{"compound": "La2Cu2I", "space_group": "P-6m2", "method": "phonons alone in PBEsol, at 300 K", "electronic mean free path ℓ at T = 300 K [nm]": 2.8}
{"compound": "Al₂GaInS₆", "space_group": "R3", "method": "HSE06@PBE", "theoretical band gap E_g [eV]": 2.21}
{"compound": "Mg₂NCl", "space_group": "R-3m", "method": "DFT-r2SCAN", "D_calc [g/cm³]": 2.55, "E_compound − E_competing phases [meV atom⁻¹]": 113, "crystal binding energy relative to isolated atoms [eV per atom]": 3.65}
{"compound": "InNa₃F₆", "space_group": "P2₁/c", "method": "DFT-HSE06", "theoretical band gap E_g [eV]": 7.54}